DFT results

| Compound | Space group | Theory | Remark | Magnetic moment per formula unit [μB] |
|---|---|---|---|---|
| LaCr4N4 | I4/m | r²SCAN+rVV10 | - | 0.00 |
| Pt4Ni | C2/m | DFT-LDA | other calculations of this phase find no net moment | 1.11 |
| FeNiAs | P-62m | DFT-LDA | not the ground state | 2.41 |
| EuIr2Si2 | I4/mmm | DFT (r2SCAN) | - | 6.82 |
| RhCo5Ni | Cm | DFT (PBEsol) | another spin order may be lower | 9.47 |
| CoCrSi2 | P2_1 | DFT (PBEsol) | - | 0.47 |
| Ca4GdO(BO3)3 | Cm | r²SCANh | in its own antiferromagnetic order | 0.00 |
| cubic K3AlF6 | - | DFT (r2SCAN) | - | 0.00 |
| Th2NiC2 | I4/mmm | DFT (r2SCAN) | - | 0.00 |
| Th3Pd3Hg | R-3 | DFT (PBE) | - | 0.00 |
| KMo3Te3 | P6_3/m | DFT (r2SCAN) | - | 0.00 |
| BaCuInS3 | Cmcm | vdW-DF3-opt2 | - | 0.00 |
| Cu7O8 | P2/m | DFT (r2SCAN) | the magnetic order is undecided | 2.48 |
| γ′-Cu3Al | - | DFT (r2SCAN) | - | 0.00 |
| CuMgMnPtSe4 | P-1 | r²SCAN+rVV10 | - | 0.00 |
| Y6IrO12 | R-3 | DFT (r2SCAN) | - | 0.00 |
| CsIn3Te4 | C2/c | HSEsol | - | 0.00 |
| Sm2MnRhO6 | P-1 | r²SCAN+U | 4f moments left out | 0.00 |
| CrPd5Zn2 | Pbam | DFT (r2SCAN) | - | 0.00 |
| MnFeCo6 | P4/mmm | DFT (PBE) | - | 11.22 |
| MnZnSb | P2_1/m | r²SCAN+rVV10 | - | 0.00 |
| CrSbF6 | R-3 | MVS | another spin order may be lower | 3.00 |
| NaCaMoF6 | P-31c | r²SCAN+U | - | 0.00 |
| Ta2Fe7 | Fmmm | DFT (r2SCAN) | - | 15.10 |
| MgFeGa | Pnma | DFT (r2SCAN) | the magnetic order is undecided | 2.4 |
| Hf5TiIn6 | Immm | DFT (r2SCAN) | - | 0.00 |
| LiMgFeO3 | Imm2 | r²SCAN+U | - | 0.00 |
| Ag2Mo2O7 | P2_1/c | r²SCAN+rVV10 | - | 0.00 |
| HoMoC2 | Pnma | DFT (r2SCAN) | 4f moments left out | 0.00 |
| NaVCl2F4 | C2/m | DFT (r2SCAN) | - | 0.00 |
| Cd3AsTe2 | Cmc2_1 | r²SCAN+rVV10 | - | 0.00 |
| Mg3V2O8 | Cmce | HSEsol | - | 0.00 |